* monoclinic AsIrLa4Te2 [P2/m, no. 10]: r2SCAN+rVV10 DOS-weighted average of E − E_F over occupied As 4s states -10.46 eV, n(As 4p) per atom summed over filled states 3.8, DOS-weighted average of E − E_F over occupied As 4p states -2.46 eV, n(Te 5s) per atom summed over filled states 1.6, DOS-weighted average of E − E_F over occupied Te 5s states -11.63 eV, n(Te 5p) per atom summed over filled states 4.5
* monoclinic AsCu2P3Si2 [C2, no. 5]: r2SCAN DOS-weighted average of E − E_F over occupied As 4p states -3.25 eV, n(P 3p) per atom summed over filled states 3.8, DOS-weighted average of E − E_F over occupied P 3p states -3.60 eV